First-principles data

| formula | method | spin-splitting strength α in the conduction band [eV Å] |
|---|---|---|
| cubic double perovskite TaAlSr2O6 | r2SCAN + SOC | 0.00 |